DFT results

1. Sr3Pt2Sb4 (C2/m): r2SCAN+rVV10 electronic DOS at the Fermi energy 0.36 per eV per atom
2. La2Pt4Ga3P (P-4m2): r2SCAN meta-GGA electronic DOS at the Fermi energy 0.55 per eV per atom